Computed values

r2SCAN+rVV10 gives Tl2NpSnS4 (P2/m) an electrons per atom (filled shells, Sn 5s) of 1.9, a band centre from the valence band top (filled shells, Sn 5s) of -5.39 eV, an electrons per atom (filled shells, Sn 5p) of 1.6, an electrons per atom (filled shells, S 3p) of 4.5 and a band centre from the valence band top (filled shells, S 3p) of -3.17 eV.
r²SCAN predicts that Pd2TeO6 (P42/mnm) has an electrons per atom (filled shells, Pd 4d) of 8.1, a band centre from the Fermi level (filled shells, Pd 4d) of -4.00 eV, an electrons per atom (filled shells, Te 5s) of 1.0, a band centre from the Fermi level (filled shells, Te 5s) of -10.93 eV, an electrons per atom (filled shells, Te 5p) of 1.4 and a band centre from the Fermi level (filled shells, Te 5p) of -7.24 eV.
r²SCAN predicts that LaH(CN2) (P21/m) has an electrons per atom (filled shells, La 5d) of 1.4, a band centre from the valence band top (filled shells, La 5d) of -2.66 eV, an electrons per atom (filled shells, La 4f) of 0.2, a band centre from the valence band top (filled shells, La 4f) of -1.69 eV, an electrons per atom (filled shells, C 2p) of 1.9 and a band centre from the valence band top (filled shells, C 2p) of -4.87 eV.
r²SCAN gives Nb2Ni3Si (P63/mmc) an electrons per atom (filled shells, Nb 4d) of 4.3, a band centre from the Fermi level (filled shells, Nb 4d) of -2.47 eV, an electrons per atom (filled shells, Ni 3d) of 8.8, a band centre from the Fermi level (filled shells, Ni 3d) of -2.50 eV, an electrons per atom (filled shells, Si 3p) of 3.1 and a band centre from the Fermi level (filled shells, Si 3p) of -4.25 eV.
r²SCAN predicts that Sc3P (Cmcm) has an electrons per atom (filled shells, Sc 3d) of 1.9, a band centre from the Fermi level (filled shells, Sc 3d) of -1.43 eV, an electrons per atom (filled shells, P 3p) of 4.1 and a band centre from the Fermi level (filled shells, P 3p) of -3.80 eV.
r²SCAN gives LaFeNi4 (P-6m2) an electrons per atom (filled shells, La 5d) of 2.6, a band centre from the Fermi level (filled shells, La 5d) of -2.97 eV, an electrons per atom (filled shells, La 4f) of 0.3, a band centre from the Fermi level (filled shells, La 4f) of -1.95 eV, an electrons per atom (filled shells, Fe 3d) of 6.6 and a band centre from the Fermi level (filled shells, Fe 3d) of -3.36 eV.
r²SCAN predicts that Li6ReO6 (P-1) has an electrons per atom (filled shells, Re 5d) of 4.1, a band centre from the valence band top (filled shells, Re 5d) of -6.41 eV, an electrons per atom (filled shells, O 2p) of 5.1 and a band centre from the valence band top (filled shells, O 2p) of -4.45 eV.
r²SCAN predicts that K2CdGe2O6 (C2221) has an electrons per atom (filled shells, Ge 4p) of 1.0, a band centre from the valence band top (filled shells, Ge 4p) of -3.66 eV, an electrons per atom (filled shells, O 2p) of 5.1 and a band centre from the valence band top (filled shells, O 2p) of -1.91 eV.
r²SCAN predicts that La2Ni3P (Fmmm) has an electrons per atom (filled shells, La 5d) of 2.2, a band centre from the Fermi level (filled shells, La 5d) of -2.49 eV, an electrons per atom (filled shells, La 4f) of 0.2, a band centre from the Fermi level (filled shells, La 4f) of -1.71 eV, an electrons per atom (filled shells, Ni 3d) of 8.9 and a band centre from the Fermi level (filled shells, Ni 3d) of -1.83 eV.
r2SCAN+U gives Yb2FeSbO7 (Imma) an electrons per atom (filled shells, Yb 5d) of 1.1, a band centre from the valence band top (filled shells, Yb 5d) of -3.70 eV, an electrons per atom (filled shells, Yb 4f) of 13.1, a band centre from the valence band top (filled shells, Yb 4f) of -1.87 eV, an electrons per atom (filled shells, Fe 3d) of 5.6 and a band centre from the valence band top (filled shells, Fe 3d) of -5.81 eV.
r2SCAN+U gives K3AcPu2O9 (C2) an electrons per atom (filled shells, Pu 6d) of 1.6, a band centre from the valence band top (filled shells, Pu 6d) of -3.38 eV, an electrons per atom (filled shells, Pu 5f) of 4.7, a band centre from the valence band top (filled shells, Pu 5f) of -2.00 eV, an electrons per atom (filled shells, O 2p) of 4.6 and a band centre from the valence band top (filled shells, O 2p) of -2.30 eV.
r²SCAN gives Y5Si4 (P21/c) an electrons per atom (filled shells, Y 4d) of 2.1, a band centre from the Fermi level (filled shells, Y 4d) of -2.16 eV, an electrons per atom (filled shells, Si 3p) of 3.1 and a band centre from the Fermi level (filled shells, Si 3p) of -2.30 eV.
r2SCAN+U+rVV10 gives Mg3CoBr8 (R-3m) an electrons per atom (filled shells, Co 3d) of 7.3, a band centre from the valence band top (filled shells, Co 3d) of -3.30 eV, an electrons per atom (filled shells, Br 4p) of 5.7 and a band centre from the valence band top (filled shells, Br 4p) of -1.77 eV.
r²SCAN predicts that RbCaP3O9 (P-6c2) has an electrons per atom (filled shells, Rb 4p) of 6.0, a band centre from the valence band top (filled shells, Rb 4p) of -8.11 eV, an electrons per atom (filled shells, P 3p) of 1.1, a band centre from the valence band top (filled shells, P 3p) of -5.65 eV, an electrons per atom (filled shells, O 2p) of 5.1 and a band centre from the valence band top (filled shells, O 2p) of -2.82 eV.
r²SCAN predicts that Sc2FeRu5Si2 (P4/mbm) has an electrons per atom (filled shells, Sc 3d) of 1.7, a band centre from the Fermi level (filled shells, Sc 3d) of -2.13 eV, an electrons per atom (filled shells, Fe 3d) of 6.4, a band centre from the Fermi level (filled shells, Fe 3d) of -3.34 eV, an electrons per atom (filled shells, Ru 4d) of 7.5 and a band centre from the Fermi level (filled shells, Ru 4d) of -2.40 eV.
r2SCAN+rVV10 gives h-boron nitride an electrons per atom (filled shells, B 2p) of 1.3, a band centre from the valence band top (filled shells, B 2p) of -4.29 eV, an electrons per atom (filled shells, N 2p) of 4.2 and a band centre from the valence band top (filled shells, N 2p) of -4.23 eV.
r2SCAN+rVV10 predicts that La2In3SnTe6 (C2/m) has an electrons per atom (filled shells, La 5d) of 1.9, an electrons per atom (filled shells, La 4f) of 0.2, a band centre from the Fermi level (filled shells, La 4f) of -1.69 eV, an electrons per atom (filled shells, In 5s) of 1.7, a band centre from the Fermi level (filled shells, In 5s) of -3.49 eV and an electrons per atom (filled shells, In 5p) of 1.3.
r2SCAN+rVV10 gives C15H15FN4O2S2 (P-1) an electrons per atom (filled shells, N 2p) of 3.3, a band centre from the valence band top (filled shells, N 2p) of -4.64 eV, an electrons per atom (filled shells, S 3p) of 4.1, a band centre from the valence band top (filled shells, S 3p) of -2.02 eV, an electrons per atom (filled shells, F 2p) of 5.3 and a band centre from the valence band top (filled shells, F 2p) of -5.78 eV.
r²SCAN predicts that Sc4PS3 (Pm-3m) has an electrons per atom (filled shells, Sc 3d) of 1.9, a band centre from the Fermi level (filled shells, Sc 3d) of -3.66 eV, an electrons per atom (filled shells, P 3p) of 4.1, a band centre from the Fermi level (filled shells, P 3p) of -3.66 eV, an electrons per atom (filled shells, S 3p) of 4.8 and a band centre from the Fermi level (filled shells, S 3p) of -5.56 eV.
r2SCAN+U predicts that RbRa2Fe2F9 (P1) has an electrons per atom (filled shells, Rb 4p) of 6.0, a band centre from the valence band top (filled shells, Rb 4p) of -10.33 eV, an electrons per atom (filled shells, Fe 3d) of 6.2, a band centre from the valence band top (filled shells, Fe 3d) of -3.35 eV, an electrons per atom (filled shells, F 2p) of 5.8 and a band centre from the valence band top (filled shells, F 2p) of -4.79 eV.
r²SCAN gives Pd8AgGa2 (C2/m) an electrons per atom (filled shells, Pd 4d) of 9.3, a band centre from the Fermi level (filled shells, Pd 4d) of -2.63 eV, an electrons per atom (filled shells, Ag 4d) of 9.8, a band centre from the Fermi level (filled shells, Ag 4d) of -4.19 eV, an electrons per atom (filled shells, Ga 4s) of 1.1 and a band centre from the Fermi level (filled shells, Ga 4s) of -7.14 eV.
r²SCAN predicts that LiZn2ReN4 (Pmn21) has an electrons per atom (filled shells, Zn 3d) of 9.9, a band centre from the valence band top (filled shells, Zn 3d) of -5.55 eV, an electrons per atom (filled shells, Re 5d) of 4.3, a band centre from the valence band top (filled shells, Re 5d) of -4.50 eV, an electrons per atom (filled shells, N 2p) of 4.4 and a band centre from the valence band top (filled shells, N 2p) of -2.81 eV.
r2SCAN+rVV10 predicts that C12H12N4S2 (P21/c) has an electrons per atom (filled shells, S 3p) of 3.9 and a band centre from the valence band top (filled shells, S 3p) of -2.63 eV.
r²SCAN predicts that SrNi2Zn (R3m) has an electrons per atom (filled shells, Ni 3d) of 9.0, a band centre from the Fermi level (filled shells, Ni 3d) of -1.63 eV, an electrons per atom (filled shells, Zn 3d) of 10 and a band centre from the Fermi level (filled shells, Zn 3d) of -7.42 eV.
r²SCAN predicts that Y3Rh7P2 (Cmmm) has an electrons per atom (filled shells, Y 4d) of 2.0, a band centre from the Fermi level (filled shells, Y 4d) of -2.58 eV, an electrons per atom (filled shells, Rh 4d) of 8.3, a band centre from the Fermi level (filled shells, Rh 4d) of -2.49 eV, an electrons per atom (filled shells, P 3p) of 3.4 and a band centre from the Fermi level (filled shells, P 3p) of -5.09 eV.
r²SCAN predicts that Ti2NiGa2 (P4/mbm) has an electrons per atom (filled shells, Ti 3d) of 2.9, a band centre from the Fermi level (filled shells, Ti 3d) of -1.52 eV, an electrons per atom (filled shells, Ni 3d) of 8.8, a band centre from the Fermi level (filled shells, Ni 3d) of -1.93 eV, an electrons per atom (filled shells, Ga 4s) of 1.2 and a band centre from the Fermi level (filled shells, Ga 4s) of -6.94 eV.
r²SCAN gives Sr2Pt4SnSb3 (P-4m2) an electrons per atom (filled shells, Pt 5d) of 9.2, a band centre from the Fermi level (filled shells, Pt 5d) of -3.56 eV, an electrons per atom (filled shells, Sn 5s) of 1.6, a band centre from the Fermi level (filled shells, Sn 5s) of -7.63 eV, an electrons per atom (filled shells, Sn 5p) of 2.9 and a band centre from the Fermi level (filled shells, Sn 5p) of -3.47 eV.
r²SCAN gives Gd4PdCd (F-43m) an electrons per atom (filled shells, Cd 4d) of 9.9 and a band centre from the Fermi level (filled shells, Cd 4d) of -8.85 eV.
r²SCAN predicts that MgZr2Nb (P4/mmm) has an electrons per atom (filled shells, Zr 4d) of 3.2, a band centre from the Fermi level (filled shells, Zr 4d) of -1.28 eV, an electrons per atom (filled shells, Nb 4d) of 4.4 and a band centre from the Fermi level (filled shells, Nb 4d) of -1.24 eV.
r²SCAN gives Mg2GaNbN4 (Pmn21) an electrons per atom (filled shells, N 2p) of 4.5 and a band centre from the valence band top (filled shells, N 2p) of -1.78 eV.
r2SCAN+U gives Sr2UNpO6 (P21/c) an electrons per atom (filled shells, U 6d) of 1.5, a band centre from the valence band top (filled shells, U 6d) of -5.10 eV, an electrons per atom (filled shells, U 5f) of 2.8, a band centre from the valence band top (filled shells, U 5f) of -1.37 eV, an electrons per atom (filled shells, Np 6d) of 1.5 and a band centre from the valence band top (filled shells, Np 6d) of -5.09 eV.
r²SCAN gives Ca2Ir2In3Ga (Cm) an electrons per atom (filled shells, Ir 5d) of 8.3, a band centre from the Fermi level (filled shells, Ir 5d) of -2.29 eV, an electrons per atom (filled shells, In 5s) of 1.2, a band centre from the Fermi level (filled shells, In 5s) of -5.75 eV, an electrons per atom (filled shells, In 5p) of 2.3 and a band centre from the Fermi level (filled shells, In 5p) of -2.97 eV.